Calculated properties

Compound	Space group	Functional	Result
AuSb2Te	R-3m	r2SCAN+rVV10	EFG V_zz (Sb) 8.29 ×10²¹ V/m²; η_Q(Sb) 0.00; magnitude of the Sb quadrupole coupling constant 109 MHz; highest Sb NQR frequency 32.7 MHz; EFG V_zz (Te) 5.68 ×10²¹ V/m²; η_Q(Te) 0.00
Ti2ZnC MAX phase	-	r2SCAN	EFG V_zz (Ti) 2.65 ×10²¹ V/m²; η_Q(Ti) 0.00; magnitude of the Ti quadrupole coupling constant 15.8 MHz; highest Ti NQR frequency 3.40 MHz; EFG V_zz (Zn) -10.8 ×10²¹ V/m²; η_Q(Zn) 0.00
Ti3C2P	P63/mmc	r2SCAN	EFG V_zz (C) 0.34 ×10²¹ V/m²; η_Q(C) 0.00; EFG V_zz (P) -3.41 ×10²¹ V/m²; η_Q(P) 0.00
Sr5Ge2Bi	I4/mcm	r2SCAN	EFG V_zz (Ge) 14.6 ×10²¹ V/m²; η_Q(Ge) 0.13; magnitude of the Ge quadrupole coupling constant 69.2 MHz; highest Ge NQR frequency 11.5 MHz; EFG V_zz (Bi) 11.3 ×10²¹ V/m²; η_Q(Bi) 0.00
CsBiUO6	Imma	r2SCAN	EFG V_zz (Cs) 1.31 ×10²¹ V/m²; η_Q(Cs) 0.23; magnitude of the Cs quadrupole coupling constant 0.109 MHz; highest Cs NQR frequency 0.023 MHz; EFG V_zz (Bi) -13.7 ×10²¹ V/m²; η_Q(Bi) 0.09
PrAuGe	P63mc	r2SCAN	EFG V_zz (Ge) -2.77 ×10²¹ V/m²; η_Q(Ge) 0.00; magnitude of the Ge quadrupole coupling constant 13.1 MHz; highest Ge NQR frequency 2.19 MHz
Ag2Sn3Se4	C2/m	r2SCAN+rVV10	EFG V_zz (Ag) 2.58 ×10²¹ V/m²; η_Q(Ag) 0.46
La4CoInTe	Cmcm	r2SCAN	EFG V_zz (Co) -13.3 ×10²¹ V/m²; η_Q(Co) 0.02; magnitude of the Co quadrupole coupling constant 135 MHz; highest Co NQR frequency 28.9 MHz; EFG V_zz (In) -1.33 ×10²¹ V/m²; η_Q(In) 0.52
SrCoTaO5	C2/c	r2SCAN+U	EFG V_zz (Sr) 11.1 ×10²¹ V/m²; η_Q(Sr) 0.10; magnitude of the Sr quadrupole coupling constant 81.7 MHz; highest Sr NQR frequency 13.6 MHz; EFG V_zz (Co) -14.8 ×10²¹ V/m²; η_Q(Co) 0.36
BiGaGeO5	C2/c	r2SCAN	EFG V_zz (Bi) -54.4 ×10²¹ V/m²; η_Q(Bi) 0.57; magnitude of the Bi quadrupole coupling constant 555 MHz; highest Bi NQR frequency 90.0 MHz; EFG V_zz (Ga) -11.3 ×10²¹ V/m²; η_Q(Ga) 0.55
CoRh5Ga4	P4/mmm	r2SCAN	EFG V_zz (Co) -7.36 ×10²¹ V/m²; η_Q(Co) 0.00; magnitude of the Co quadrupole coupling constant 74.8 MHz; highest Co NQR frequency 16.0 MHz
BaCu(CO3)2	P-1	r2SCAN+U	EFG V_zz (Ba) 5.40 ×10²¹ V/m²; η_Q(Ba) 0.23; magnitude of the Ba quadrupole coupling constant 30.8 MHz; highest Ba NQR frequency 15.5 MHz; EFG V_zz (Cu) -13.0 ×10²¹ V/m²; η_Q(Cu) 0.08
K2SiO2(NH2)2	P21/c	r2SCAN	EFG V_zz (Si) -2.90 ×10²¹ V/m²; η_Q(Si) 0.75
TlMgScCl6	P-31c	r2SCAN+rVV10	EFG V_zz (Sc) -0.032 ×10²¹ V/m²; η_Q(Sc) 0.00; magnitude of the Sc quadrupole coupling constant 0.172 MHz; highest Sc NQR frequency 0.037 MHz; EFG V_zz (Cl) -5.22 ×10²¹ V/m²; η_Q(Cl) 0.42
La3NiIn	C2/m	r2SCAN	EFG V_zz (Ni) 9.69 ×10²¹ V/m²; η_Q(Ni) 0.77; magnitude of the Ni quadrupole coupling constant 37.9 MHz; highest Ni NQR frequency 20.8 MHz; EFG V_zz (In) 7.34 ×10²¹ V/m²; η_Q(In) 0.85